First-principles data

Q: What does DFT-PBEsol give for W4Mo2Ir3Ag3 (space group Pm)?
A: The cell volume is 181.8 Å³, the number of formula units Z is 1 and the volume per atom is 15.15 Å³.

Q: What does DFT-PBEsol give for the magnesium hafnium oxide Mg3Hf2O7 (space group #36)?
A: The cell volume (Z = 4) is 535.3 Å³.

Task: estimate the DFT-r2SCAN result for CmO2 (space group #225).
Answer: cell volume 159.2 Å³ and number of atoms in the cell 12

Task: estimate the DFT-r2SCAN result for Hf3NbC4 (space group R-3m).
Answer: cell volume (hexagonal axes, 24 atoms) 291.6 Å³

Task: estimate the DFT (LDA) result for Ga2CS (space group #156).
Answer: cell volume 62.47 Å³, number of atoms in the cell 4 and volume per atom 15.62 Å³

Q: What does DFT-r2SCAN give for W2HfSiC4 (space group #156)?
A: The cell volume is 104.0 Å³, the number of atoms in the cell is 8 and the volume per atom is 13.00 Å³.

Q: What does r²SCAN+rVV10 give for the zirconium nickel oxide Zr3NiO (space group #63)?
A: The cell volume is 318.1 Å³ and the number of atoms in the cell is 20.

Task: estimate the DFT-r2SCAN result for Cs4PI (space group #12).
Answer: cell volume 683.5 Å³ and number of atoms in the cell 12

Q: What does DFT-r2SCAN give for Li3NaH4Se4 (space group #3)?
A: The cell volume is 237.4 Å³ and the number of formula units Z is 1.

Task: estimate the SevenNet-l3i5+D3(BJ) (machine-learned potential) result for the rubidium lead thallium bromide RbPbTlBr6 (space group #149).
Answer: cell volume (9 atoms) 344.6 Å³

Q: What does mBEEF give for intermetallic CaLaAg2 (space group #225)?
A: The cell volume (Z = 4) is 427.4 Å³ and the volume per atom is 26.71 Å³.

Q: What does r²SCAN+U give for MnBO3 (space group #15)?
A: The cell volume is 183.0 Å³ and the number of formula units Z is 4.

Q: What does DFT-HSE06 give for ordered Na2AlScTe2.5Se1.5 (space group #8)?
A: The cell volume is 832.4 Å³ and the number of atoms in the cell is 32.

Q: What does r²SCAN+rVV10 give for ordered Ba1.5Sr0.5ZnWO6 (space group #160)?
A: The cell volume (hexagonal axes) is 783.0 Å³ and the number of atoms in the cell is 60.

Q: What does LAK give for monoclinic CrS?
A: The cell volume (8 atoms) is 146.1 Å³.

Q: What does DFT-HSE06 give for GaNb2C MAX phase (space group #194)?
A: The cell volume (8 atoms) is 114.3 Å³.

Task: estimate the DFT-PBEsol result for intermetallic TiMo (space group #65).
Answer: cell volume (Z = 2) 61.56 Å³

Task: estimate the DFT-PBEsol result for the cobalt oxide CoO (space group #36).
Answer: cell volume 83.25 Å³ and number of formula units Z 4

Task: estimate the r²SCAN+U result for the lead cobalt vanadium oxide PbCo2V2O8 (space group #110).
Answer: cell volume 1298 Å³ and number of formula units Z 8

Task: estimate the r²SCAN+rVV10 result for the bismuth indium ruthenium selenide Bi11In20RuSe48 (space group #1).
Answer: cell volume 2276 Å³ and number of atoms in the cell 80

Task: estimate the r²SCAN+D3(BJ) result for intermetallic MgScCu2 (space group #225).
Answer: cell volume (16 atoms) 249.3 Å³

Q: What does DFT-r2SCAN give for fcc Ga?
A: The cell volume (4 atoms) is 71.32 Å³.

Q: What does r²SCAN0 give for the silver bismuth ruthenium fluoride Ag8Bi7RuF32 (space group #139)?
A: The cell volume is 1424 Å³, the number of formula units Z is 2 and the volume per atom is 14.83 Å³.

Task: estimate the r²SCAN+rVV10 result for MoB2S4 (space group #187).
Answer: cell volume 109.4 Å³ and number of atoms in the cell 7